Calculated properties

## SrHg [Pm-3m]
PBE+D3(BJ) results
unit-cell volume (Z = 1): 61.37 Å³

## rock-salt SnSe [Fm-3m]
r2SCAN meta-GGA results
unit cell volume: 218.0 Å³
number of formula units Z: 4
volume per atom: 27.25 Å³

## Os₂Hf [P6₃/mmc]
GGA-PBE results
unit cell volume: 201.4 Å³
number of atoms in the cell: 12

## TaHfC₂ [P3̄m1]
r2SCAN meta-GGA results
unit cell volume: 49.61 Å³
number of formula units Z: 1
volume per atom: 12.40 Å³